Q: What does DFT-HSE06 give for Cs2Ag(CO3)2 in C2/m?
A: The computed least direct gap is 1.82 eV.

Q: What does DFT-r2SCAN give for PrPtF7 in P21/c?
A: The mean electron mass is 12.00 electron masses.

Q: What does r²SCAN+rVV10 give for MoS2 in P-6m2, #187?
A: The nearest neighbours (Mo–S) is 2.40 Å.

Q: What does optB88-vdW give for ScCaBa2Sb2 in P-4m2, #115?
A: The energy of formation is -0.80 eV per atom.

Task: estimate the DFT-r2SCAN result for Al2ZnCa2 in C2/m, #12.
Answer: field gradient Vzz (Zn) 3.45 ×10²¹ V/m², field gradient's asymmetry (Zn) 0.03, quadrupole coupling size (Zn) 10.2 MHz and highest NQR line (Zn) 3.05 MHz

Task: estimate the r²SCAN+rVV10 result for CdGe3Br8 in R-3m, #166.
Answer: volume 29.2 Å³ per atom

Q: What does DFT-r2SCAN give for GaRuCa2N in P4/mmm, #123?
A: The states at the Fermi level is 0.27 per eV per atom.

Task: estimate the DFT-HSE06 result for AgCsSe in Cmcm, #63.
Answer: energy of formation -0.82 eV per atom

Task: estimate the DFT-r2SCAN result for L12 PtPd3 in Pm-3m, #221.
Answer: volume 15.0 Å³ per atom

Q: What does DFT-r2SCAN give for Ta3Hf3C5 in Cm, #8?
A: The energy of formation is -0.92 eV per atom.

Q: What does DFT-HSE06 give for Ir2SbAsS2 in P2_1, #4?
A: The lattice constant a is 5.913 Å, the lattice constant b is 5.914 Å, the lattice constant c is 5.922 Å, the density is 10.35 g/cm³, the mean distance to the nearest neighbour is 2.386 Å and the β of the conventional cell is 91.19 °.

Task: estimate the r²SCAN+rVV10 result for Ca2SrBaTe4(31-1) surface in P2/m, #10 (SrCaTe2 (out of Ca2SrBaTe4) termination above Ca2SrBaTe4, from the bulk band edges).
Answer: surface ionization energy 4.72 eV

Task: estimate the DFT-HSE06 result for Mn8Ge in I4/mmm, #139.
Answer: density of states within about 0.2 eV of the Fermi level 0.514 states/eV per atom

Task: estimate the DFT-HSE06 result for a (110) film of Na2LiCoH6 (about 7 Å thick).
Answer: computed band gap 3.91 eV

Q: What does DFT-r2SCAN give for Gd2Te4SO14 in P-1, #2?
A: The elastic constant (C11) is 155 GPa, the elastic constant (C12) is 25.2 GPa, the elastic constant (C13) is 19.1 GPa, the elastic constant (C22) is 68.5 GPa, the elastic constant (C23) is 40.3 GPa and the elastic constant (C33) is 82.7 GPa.

Q: What does DFT-r2SCAN give for Bi2SnS5 in P21/m?
A: The computed least direct gap is 1.41 eV.